DFT results

B2 RuHf by SCAN → cell volume V 32.75 Å³, number of formula units Z 1
CoPS (P2₁3) by PBEsol → unit-cell volume 152.4 Å³, number of formula units Z 4
CdZnSnO₄ (Imma) by PBEsol → volume of the conventional unit cell 359.0 Å³, number of atoms in the cell 28
A15 Zr₃Au by PBEsol → unit cell volume (Z = 2) 161.7 Å³